Simulation summary

CuGeAsS (space group Pca21) by r2SCAN+rVV10 => cell volume 317.0 Å³, number of atoms in the cell 16
TiVSi₄ (space group Amm2) by GGA-PBE => cell volume 164.6 Å³, number of atoms in the cell 12
Ti₂Ir₂BiSb (space group P4̄m2) by LDA => cell volume 115.8 Å³, number of formula units Z 1
Cd₃P₂ (space group Pn3̄m) by SevenNet-0 (machine-learned potential) => cell volume 249.3 Å³, number of formula units Z 2, volume per atom 24.93 Å³
Ca₂TiGeO₆ (space group Fm3̄m) by GGA-PBEsol => cell volume 434.5 Å³, number of formula units Z 4
Ag₂BiAsTe₄ (space group P2/m) by r2SCAN+rVV10 => cell volume (8 atoms) 217.6 Å³
Si5C (space group P3m1) by GFN1-xTB (tight binding) => cell volume 109.8 Å³, number of atoms in the cell 6, volume per atom 18.31 Å³
YPtGa₄ (space group Cmcm) by r²SCAN => cell volume (Z = 4) 434.9 Å³
K₂NbCl₂Br₄ (space group C2/m) by r²SCAN => cell volume (Z = 2) 544.8 Å³, volume per atom 30.27 Å³
AuSn₂SiAs₃ (space group Pc) by r2SCAN+rVV10 => cell volume 1618 Å³, number of atoms in the cell 70
ordered Ta₀.₅Nb₀.₅As (space group R3̄m) by r²SCAN => cell volume (hexagonal axes, 12 atoms) 217.4 Å³
VSb₃N₅ (space group Cm) by GGA-PBEsol => cell volume (18 atoms) 273.2 Å³, volume per atom 15.18 Å³
YAl (space group Cmcm) by r²SCAN => cell volume (8 atoms) 198.6 Å³
Mo₂RhCo₅ (space group Amm2) by GGA-PBEsol => cell volume 185.6 Å³, number of formula units Z 2
Ag₂ZnGeTe₄ (space group I4̄2m) by HSE06 => cell volume (Z = 2) 493.7 Å³, volume per atom 30.85 Å³
PtAu₂CdZn₄ (space group R3̄m) by GGA-PBEsol => cell volume (hexagonal axes) 370.4 Å³, number of formula units Z 3
Mn₂CoAl (space group F4̄3m) by N12 (remark: doubtful) => cell volume (16 atoms) 177.7 Å³, volume per atom 11.10 Å³
Ni₂MnNbO₆ (space group P1) by r²SCAN => cell volume (10 atoms) 103.7 Å³
LaNi₂Ag₃ (space group P6/mmm) by GGA-PBEsol => cell volume 105.5 Å³, number of atoms in the cell 6, volume per atom 17.58 Å³
SnSi₄O₉ (space group C2) by vdW-DF3-opt2 => cell volume (Z = 2) 313.8 Å³
In₃GaBi₄ (space group P4̄3m) by LDA => cell volume 284.3 Å³, number of formula units Z 1
In₅Cu (space group P3̄m1) by GGA-PBEsol => cell volume 138.0 Å³, number of atoms in the cell 6
SiCl₄ (space group I4̄3m) by rev-vdW-DF2 => cell volume 321.4 Å³, number of atoms in the cell 10
MgB₂C₂ (space group Pnnm) by GGA-PBEsol => cell volume 91.48 Å³, number of atoms in the cell 10, volume per atom 9.148 Å³